## Co₄Sb₂O₇ in No. 156
r²SCAN+U results
energy gain of the FM state over the most stable alternative spin configuration: -35 meV per magnetic atom

## ZnMgSiO₄ in No. 74
MACE-MPA-0 (machine-learned potential) results
remark: without LO-TO splitting
maximum zone-center phonon frequency (no LO-TO splitting): 701 cm-1